Simulation summary

FeCoPt₂ (Cm) | r²SCAN (remark: another spin order may be lower) | magnetic moment per formula unit 5.81 μB
PtPb₂ (I4/mcm) | r²SCAN | magnetic moment per formula unit 0.00 μB